DFT results

At the r²SCAN level, a neutral missing Sr atom in ordered Ba0.25Sr0.75O (space group Cmmm) (Wyck. 4f, frac. coords [0.25, 0.25, 0.5], Sr-rich regime) shows an unrelaxed formation energy E_f of 9.37 eV.

At the r²SCAN level, a neutral Mo vacancy in Mo2N (space group I41/amd) (Mo-rich) shows an unrelaxed formation energy E_f of 1.36 eV and a Δμ_tot of 0.0 μB.

According to r²SCAN, a neutral S vacancy in Sc5AsS4 (space group Immm) (site 4j at 0.5 0 0.3, S-rich) has an unrelaxed formation energy E_f of 4.39 eV and a Δμ_tot of 0.0 μB.

At the r²SCAN level, a neutral Ge vacancy in yavapaiite-type BaGe(PO4)2 (space group C2/m) (Ge-rich) shows an unrelaxed formation energy E_f of 13.49 eV and a Δμ_tot of 2 μB.

At the r²SCAN level, a neutral missing Fe atom in stannite-type Cu2FeGeS4 (in the iron-rich limit) shows an unrelaxed formation energy E_f of 1.77 eV and a Δμ_tot of 3.8 μB.

According to r²SCAN, a neutral missing O atom in spinel Cu2GeO4 (in the oxygen-rich limit) has an unrelaxed formation energy E_f of 3.79 eV and a Δμ_tot of 0.0 μB.

According to r2SCAN+rVV10, a neutral missing Nb atom in NbSbF10 (space group P-1) (in the niobium-rich limit) has an unrelaxed formation energy E_f of 24.18 eV and a Δμ_tot of 1 μB.

At the r²SCAN level, a neutral In vacancy in phi-AgIn2 (space group I4/mcm) (In-rich) shows an unrelaxed formation energy E_f of 0.82 eV and a Δμ_tot of 0.0 μB.

At the r²SCAN level, a neutral missing S atom in hexagonal zinc(II) sulfide (in the sulfur-rich limit) shows an unrelaxed formation energy E_f of 4.60 eV and a Δμ_tot of 0.0 μB.

According to r²SCAN, a neutral Ni vacancy in ScNiGa2 (space group Cmcm) (Ni-rich) has an unrelaxed formation energy E_f of 1.83 eV and a Δμ_tot of 0.0 μB.

At the r²SCAN level, a neutral missing In atom in ordered In0.5Ga0.5N (space group Pmc2_1) (in the indium-rich limit) shows an unrelaxed formation energy E_f of 6.58 eV and a Δμ_tot of 3 μB.

According to r²SCAN, a neutral missing Sc atom in Zn2Sc2O5 (space group R3m) (3a site (0, 0, 0.41), Sc-rich conditions) has an unrelaxed formation energy E_f of 13.23 eV and a Δμ_tot of 3 μB.

According to r²SCAN, a neutral missing Mn atom in Mn23C6 (space group Fm-3m) (4a site (0, 0, 0), Mn-rich conditions) has an unrelaxed formation energy E_f of 0.36 eV and a Δμ_tot of 6 μB.

At the r²SCAN level, a neutral missing Cd atom in Mg5CdO6 (space group C2/m) (in the cadmium-rich limit) shows an unrelaxed formation energy E_f of 5.61 eV.

At the r²SCAN level, a neutral missing Ga atom in luzonite Ga0.75Al0.25As (in the gallium-rich limit) shows an unrelaxed formation energy E_f of 4.18 eV and a Δμ_tot of 1.1 μB.

According to r²SCAN, a neutral missing Au atom in MgAuGa (space group P-62m) (1a site (0, 0, 0), Au-rich conditions) has an unrelaxed formation energy E_f of 1.71 eV.

According to r2SCAN+rVV10, a neutral missing Al atom in aluminum antimonide (in the aluminum-rich limit) has an unrelaxed formation energy E_f of 3.44 eV and a Δμ_tot of 1.1 μB.

At the r²SCAN level, a neutral missing Pu atom in PuTcB2 (space group Pnma) (in the plutonium-rich limit) shows an unrelaxed formation energy E_f of 4.27 eV and a Δμ_tot of 4.6 μB.

According to r²SCAN, a neutral missing Ge atom in copper germanate (space group R-3) (in the germanium-rich limit) has an unrelaxed formation energy E_f of 11.22 eV.

At the r2SCAN+rVV10 level, a neutral missing Se atom in SbSe2 (space group C2/m) (under Se-rich conditions, 4i site with fractional coordinates 0.39, 0, 0.93) shows an unrelaxed formation energy E_f of 1.34 eV and a Δμ_tot of 0.0 μB.

At the r²SCAN level, a neutral Y vacancy in YNiGa4 (space group Cmcm) (Y-rich) shows an unrelaxed formation energy E_f of 3.49 eV and a Δμ_tot of 0.0 μB.

According to r2SCAN+rVV10, a neutral missing Hg atom in Hg2Cd2ZnTe5 (space group I-4m2) (in the mercury-rich limit) has an unrelaxed formation energy E_f of 2.00 eV and a Δμ_tot of 0.0 μB.

At the r²SCAN level, a neutral missing Ti atom in PZT 75/25 (space group I4mm) (in the titanium-rich limit) (remark: Another defect let the crystal relax to a form that is 3 meV per atom lower, so the crystal is unstable at 0 K) shows an unrelaxed formation energy E_f of 17.59 eV and a Δμ_tot of 2 μB.